DFT results

formula & space group & functional & result \\
\hline
PbZr$_3$O$_4$F$_6$ & #225 & DFT-r2SCAN & cell volume (112 atoms) 1312 Å³; volume per atom 11.71 Å³ \\
Ta$_2$AgAl$_5$ & #123 & r2SCAN+D3(BJ) & cell volume (8 atoms) 128.0 Å³; volume per atom 15.99 Å³ \\
CrCm$_6$O$_{12}$ & #148 & DFT-r2SCAN & cell volume (hexagonal axes) 801.4 Å³; number of atoms in the cell 57 \\
2H-WTe2 & P63/mmc & DFT (LDA) & cell volume (Z = 2) 145.7 Å³ \\
V$_2$SnGe & #47 & DFT-PBEsol & cell volume 62.80 Å³; number of formula units Z 1 \\
Ti$_3$MoAl$_2$ & #164 & PET-OMAD-S (machine-learned potential) & cell volume (Z = 1) 93.51 Å³ \\
HfZrAsTe & #160 & r2SCAN+rVV10 & cell volume (hexagonal axes) 263.6 Å³; number of atoms in the cell 12 \\
PbZrO3 & P4mm & DFT-PBE & cell volume 74.80 Å³; number of formula units Z 1 \\
davemaoite (CaSiO$_3$) & #221 & r2SCAN0 & cell volume (5 atoms) 44.70 Å³; volume per atom 8.940 Å³ \\
Cs$_2$NpBr$_4$F$_2$ & #12 & r2SCAN+U & cell volume 610.7 Å³; number of formula units Z 2; volume per atom 33.93 Å³ \\
FeSn & #65 & PET-OMat-S (machine-learned potential) & cell volume 217.7 Å³; number of atoms in the cell 12 \\
NbMo & #65 & DFT-PBEsol & cell volume (Z = 2) 64.96 Å³; volume per atom 16.24 Å³ \\
SrCaSi & #62 & DFT-PBEsol & cell volume (Z = 4) 351.8 Å³; volume per atom 29.32 Å³ \\
Cu$_2$Al$_4$AsPSe$_4$ & #21 & PET-OMAD-S (machine-learned potential) & cell volume (24 atoms) 512.7 Å³; volume per atom 21.36 Å³ \\
ZrIn$_6$ & #225 & DFT (LDA) & cell volume (Z = 4) 666.0 Å³ \\
Sn3GeSe4 & P2/c & rMS-RPBEl & cell volume 417.2 Å³; number of formula units Z 2; volume per atom 26.08 Å³ \\
PdInPb & Ima2 & DFT-HSE06 & cell volume (12 atoms) 261.5 Å³ \\
Ti$_2$PdNi$_3$Al$_2$ & #115 & HSEsol+SOC & cell volume (8 atoms) 102.5 Å³; volume per atom 12.81 Å³ \\
AlMoN2 & P-3m1 & DFT-PBE & cell volume (4 atoms) 37.35 Å³ \\
Cd$_7$S$_4$Te$_2$Se & #44 & PET-MAD-S 1.6 (machine-learned potential) & cell volume (Z = 2) 794.8 Å³ \\
LaYI2Cl4 & Amm2 & DFT-HSE06 & cell volume (16 atoms) 532.5 Å³ \\
SrLaPd$_2$ & #123 & r2SCAN+SOC & cell volume 101.6 Å³; number of formula units Z 1 \\
Ca$_2$Ir$_2$Ge$_2$C & #12 & DFT-r2SCAN & cell volume 254.8 Å³; number of atoms in the cell 14 \\
GaIn$_5$P$_3$As$_3$ & #156 & DFT-PBEsol & cell volume (Z = 1) 310.6 Å³; volume per atom 25.89 Å³ \\
ordered GaTe$_{0.5}$S$_{0.5}$ & #69 & PET-OMat-S (machine-learned potential) & cell volume 830.2 Å³; number of atoms in the cell 32 \\
K4BeP2 & R-3m & DFT-HSE06 & cell volume (hexagonal axes, 21 atoms) 677.2 Å³ \\
LiSmO2 & Pnma & DFT-r2SCAN & cell volume 190.2 Å³; number of formula units Z 4 \\
Al$_4$AsSbBi$_2$ & #10 & DFT-PBEsol & cell volume (8 atoms) 184.0 Å³ \\
Sr$_5$Cr$_2$V$_3$O$_{14}$ & #1 & PBE+U & cell volume 333.6 Å³; number of atoms in the cell 24; volume per atom 13.90 Å³ \\
HfZn$_7$ & #225 & DFT-r2SCAN & cell volume (32 atoms) 500.1 Å³; volume per atom 15.63 Å³ \\
ScCoB$_2$ & #62 & DFT-r2SCAN & cell volume (Z = 4) 160.3 Å³ \\
HfZrAl & Pm & r2SCAN+D3(BJ) & cell volume 122.1 Å³; number of formula units Z 2 \\